First-principles data

formula & space group & system & functional & remark & result & measured \\
\hline
La3NiInS7 & P63 & - & r2SCAN and HSE06 & - & frequency ω of the strongest infrared-active mode 180 cm⁻¹; integrated intensity of the strongest infrared absorption band 1061 km/mol; infrared intensity sum 5537 km/mol; frequency of the highest polar LO mode 370 cm⁻¹ & - \\
RbNpTiO$_5$ & C2/c, no. 15 & - & r2SCAN+U & - & first-neighbor distance r(Ti–O) 1.80 Å; first-neighbor distance r(Np–O) 2.08 Å; first-neighbor distance r(Rb–O) 2.75 Å & - \\
Na$_2$BeGeCl$_6$ & R3, no. 146 & - & r2SCAN & - & 1D RMS atomic displacement (Be, 0 K) 7.9 pm; 1D RMS atomic displacement (Be, 300 K) 16.0 pm; 1D RMS atomic displacement (Na, 0 K) 7.9 pm; 1D RMS atomic displacement (Na, 300 K) 17.8 pm; 1D RMS atomic displacement (Cl, 0 K) 7.0 pm; 1D RMS atomic displacement (Cl, 300 K) 18.0 pm & - \\
germanium ditelluride & Pbcn, no. 60 & +6.75% [100]/[001] shear strain & WC & - & theoretical electronic band gap 0.00 eV & GeTe2 (phase not stated): optical gap 0.84 eV (film, annealed at 80 °C, partly crystallised, Tauc plot) \\
calcium fluoride & Fm$\bar{3}$m, no. 225 & complex formed by a Ca vacancy and Na at the Ca position & r2SCAN & the host may rearrange around Na_Ca–v_Ca(0); the host may rearrange around v_Ca(0) & E$_b$ for $\mathrm{Na_{Ca}}^{0}$ + $\mathrm{V_{Ca}}^{0}$ ⇌ ($\mathrm{Na_{Ca}}$-$\mathrm{V_{Ca}}$)$^{0}$ (> 0 is attractive) 0.77 eV & - \\
Ta$_2$TeSe$_2$ & P2$_1$/m, no. 11 & - & r2SCAN & - & wavelength of the dip in reflectivity 740 nm; reflectivity at the dip 33 % & - \\
CaAg$_2$Ge & Cm, no. 8 & - & r2SCAN & - & 400–700 nm absorption cross section per volume of a sphere in water in the small-particle limit 17 μm²/μm³; 700–1350 nm absorption cross section per volume of a sphere in water in the small-particle limit 5.9 μm²/μm³ & - \\
Sr$_2$CaGa$_2$Ge$_2$ (010) surface & Immm, no. 71 & 9.2 Å thick film & r2SCAN+SOC & - & workfunction 3.36 eV & - \\
ScPdAu$_4$ & C2/m, no. 12 & - & r2SCAN & - & incompressibility 150 GPa & - \\
Pd$_2$Au$_6$Bi & C2/m, no. 12 & - & r2SCAN & - & theoretical E$_g$^SOC 0.00 eV & - \\
LaPuCd$_2$Sb$_2$O$_2$ & P4mm, no. 99 & - & r2SCAN & - & net magnetization 0.00 μB/atom & - \\
CdIn4P4S & R3m & temperature: 300, grain: 20, mass of: Cd, mass: 65.4 & Boltzmann equation in r2SCAN+rVV10, with Cd's mass set to 65.4 & - & off-diagonal share of the phonon thermal conductivity at 300 K from r2SCAN Boltzmann transport with one atomic species assigned a different mass 0.44 %; four-phonon contribution to the total scattering rate of heat-carrying phonons at 300 K with one element's mass modified (BTE, r2SCAN) 27.3 %; phonon mean free path at 50% cumulative lattice thermal conductivity at 300 K (BTE, r2SCAN, one element's mass changed) 370.2 nm; lattice thermal conductivity along the a axis at 300 K from the Boltzmann transport equation in r2SCAN with the atomic mass of one element changed 29.26 W m-1 K-1; κ$_l$,b (300 K, BTE, r2SCAN, mass substitution on one element) 29.26 W m-1 K-1; lattice thermal conductivity along the c axis at 300 K (BTE, r2SCAN, one element's mass modified) 23.41 W m-1 K-1 & - \\